Ba2InBiSb (P21/m, #11) by r²SCAN+rVV10 → mean imaginary dielectric constant ε₂ due to interband transitions at wavelengths of 800 to 2500 nm 5.4
HfMoP (P-62m, #189) by r2SCAN → mean imaginary dielectric constant ε₂ due to interband transitions at wavelengths of 800 to 2500 nm 20
Ti2InN (R-3m, #166) by r2SCAN → mean imaginary dielectric constant ε₂ due to interband transitions at wavelengths of 800 to 2500 nm 32
PrMgSi2 (I41/amd, #141) by r2SCAN → mean imaginary dielectric constant ε₂ due to interband transitions at wavelengths of 800 to 2500 nm 30